Computed values

r2SCAN+Gutzwiller gives C3 V2 Zr2 (C2/m, #12) a quasiparticle mass renormalisation m*/m_DFT within the Gutzwiller approximation (GA) of 1.05 and a single-component local moment m_rms of the most magnetic site within the Gutzwiller approximation (GA) of 1.67 Bohr magnetons.